Calculated properties

Sr₄PbS₅ [I4/mmm] by GGA-PBEsol => elastic stiffness constant C13 18.44 GPa, elastic stiffness constant C33 126.2 GPa, elastic stiffness constant C44 22.61 GPa, isotropic Poisson ratio (VRH) 0.248, vL (polycrystal) 4.677 km s⁻¹, isotropic aggregate VS 2.708 km s⁻¹
Fe₄Rh₁₅Ir [P4/mmm] by r²SCAN => size of the spin moment per iron atom with spin-orbit interaction included 3.37 Bohr magnetons
Ba2SnP2 [P21/c] by r2SCAN+rVV10 => B/G 1.74, longitudinal elastic wave velocity (vl) 3.78 km s⁻¹, transverse acoustic velocity 2.16 km s⁻¹, mean acoustic wave velocity 2.40 km s⁻¹, characteristic Debye temperature Θ 226 K, minimum phonon thermal conductivity 0.45 W/m·K
PaO₂I [Cmcm] by HSE => calculated band-gap energy 2.72 eV